Simulation summary

rigid-ion Morse (force field) run on Sr2CaO3 [P-3m1], +1% biaxial strain in the (0001) plane finished: energy relative to the unstrained cell = 1.311 meV/atom, mean in-plane stress, positive in tension = 1.298 GPa
PBEsol run on ordered Mg₀.₂₅Cd₀.₇₅Te [P4̄3m, no. 215] finished: volume = 34.0 Å³/atom
r2SCAN run on Ca₂NiAl₄Sn₂ [I4/mmm, no. 139] finished: electrons per atom (filled shells, Ni 3d) = 8.9, band centre from the Fermi level (filled shells, Ni 3d) = -2.71 eV, electrons per atom (filled shells, Al 3p) = 2.2, band centre from the Fermi level (filled shells, Al 3p) = -4.00 eV, electrons per atom (filled shells, Sn 5s) = 1.5, band centre from the Fermi level (filled shells, Sn 5s) = -7.68 eV
r²SCAN+U run on Na3V5O12 [Ia-3d] finished: formation energy = -2.46 eV/atom
AM05 run on Hf₂Ir [I4/mmm, no. 139] finished: volume = 18.2 Å³/atom
r2SCAN run on Ca4YZn5 [P4/mmm] finished: shear modulus = 26.2 GPa, Young's modulus = 64.7 GPa, Poisson ratio = 0.24, density = 3.98 g/cm³, hydrostatic bulk modulus = 40.8 GPa, universal anisotropy index = 0.85
r2SCAN run on ScMgZrAg [P4mm, no. 99] finished: width of hyperbolic range = 0.00 eV, mean interband ε2 from 800 to 2500 nm = 39
r2SCAN run on Fe₄RhIr [C2/m, no. 12] (remark: metallic, and in good metals electrons carry most of the heat) finished: bulk over shear modulus = 2.15, longitudinal sound speed = 5.54 km/s, transverse sound speed = 2.97 km/s, mean sound speed = 3.32 km/s, Debye temperature = 421 K, minimum lattice thermal conductivity = 1.2 W/(m K)
r²SCAN+rVV10 run on RbLiNpCl6 [P-31c] finished: energy above hull = 18 meV/atom, cohesive energy = 3.93 eV/atom, density = 3.24 g/cm³, formation energy with spin-orbit coupling = -2.232 eV/atom
r²SCAN+rVV10 run on NaCdCl₃ [R3̄, no. 148] finished: electron mass (in the ab plane) = 0.43 m_e, electron mass (along c) = 0.44 m_e
PBEsol run on AgCu₂Al₃In [Amm2, no. 38] finished: formation energy = 0.02 eV/atom
LDA run on K2SrPbSi2O7 [P3] (remark: doubtful) finished: hole mass (harmonic mean over directions) = 7.074 m_e
r²SCAN shifted to the HSE06 gap run on NbIrSn [F-43m] finished: direct absorption at 589 nm = 9.5 per μm, efficiency of an ideal solar cell 0.5 μm thick by direct absorption = 17.4 %
r2SCAN run on BaNi₃As₃ [Pm3̄n, no. 223] finished: permittivity at 633 nm (ε1) = -11, permittivity at 633 nm (ε2) = 9.7
r²SCAN+rVV10 run on CaSb₂S₄ [Pnma, no. 62] finished: bulk modulus = 31 GPa
r2SCAN run on Y₂Zr₄In₃N₃ [C2/c, no. 15] finished: mean Bader charge (Y) = 1.64 e, mean Bader charge (Zr) = 1.49 e, mean Bader charge (In) = -1.08 e, mean Bader charge (N) = -1.99 e
r2SCAN run on CrMn₃Co₄ [I4/mmm, no. 139] finished: elastic constant (C11) = 325 GPa, elastic constant (C12) = 42.4 GPa, elastic constant (C13) = 117 GPa, elastic constant (C33) = 239 GPa, elastic constant (C44) = 146 GPa, elastic constant (C66) = 66.1 GPa
PET-OMat-S+D3(BJ) (machine-learned potential) run on AuAlS2 [Pccm] finished: lowest optical phonon at the zone centre (negative if imaginary) = 43.13 cm⁻¹, mean lattice thermal conductivity at 300 K = 7.268 W/(m K), mean lattice thermal conductivity at 300 K with a single isotope of each element = 7.304 W/(m K)
RPA@r²SCAN run on Cu₂AlBO₄ [I4̄, no. 82] finished: formation energy = -1.97 eV/atom
r2SCAN run on Mg4Rh [I4/m] finished: colour CIELAB (L*) = 81, colour CIELAB (a*) = 0.00, colour CIELAB (b*) = -8, colour CIELAB (C*) = 8
r²SCAN shifted to the HSE06 gap run on RaAg2GeS4 [I-42m] finished: refractive index at long wavelengths = 2.38, electronic permittivity = 5.68, refractive index at 589 nm = 2.53, birefringence at long wavelengths = 0.157, birefringence at 589 nm = 0.189, onset of direct absorption at 1 per μm = 2.83 eV
r²SCAN+U run on CuGa₂O(SeO₃)₃ [Pmna, no. 53] finished: nearest neighbours (Se–O) = 1.69 Å, nearest neighbours (Ga–O) = 1.84 Å, nearest neighbours (Cu–O) = 1.91 Å
r2SCAN run on HoFe₂B₂ [I4/mmm, no. 139] finished: net moment without 4f moments = 3.12 μB per formula unit, magnetisation without 4f moments = 0.63 T, spin polarisation at Fermi level percent without 4f moments = 24
PBEsol run on AgCu2SbTe4 [I-42m], at 2 GPa finished: lowest optical phonon at the zone centre (negative if imaginary) = 33.03 cm⁻¹
SevenNet-0 (machine-learned potential) run on Ru5Pt3 [C2/m] (remark: without LO-TO splitting) finished: highest zone-center phonon = 230 cm-1
r²SCAN+D3(BJ) run on Y₂Rh₃Sn₅ [P2₁, no. 4], Al-for-Sn substitution (Al_Sn) (site 5 of 5), 1 out of 20 (remark: doubtful: it includes the strain energy of another functional's geometry) finished: substitution energy = 0.18 eV
PBEsol run on AgMnO2 [C2/m], +1% biaxial strain in the (100) plane (remark: not the ground state) finished: lowest optical phonon at the zone centre (negative if imaginary) = 82.09 cm⁻¹
r²SCAN, from the optical spectrum run on Rb₃Au₄ [Cmcm, no. 63] finished: plasma energy of the free electrons = 3.16 eV
PBEsol+SOC run on WTiS₂Se₂ [P3m1, no. 156] finished: density of states within about 0.2 eV of the Fermi level = 0.274 states/eV per atom
r²SCAN+U run on CaMg14VO16 [Pmmm] finished: electron effective mass = 0.37 m_e
optB88-vdW run on Hf₄CuGa [P4/mcc, no. 124], (101) surface plane, 6.1 Å thick (remark: doubtful: it includes the strain energy of another functional's geometry) finished: surface energy = 1.96 J/m2
r2SCAN run on YCuSnS₃ [Cmcm, no. 63] finished: formation energy = -1.19 eV/atom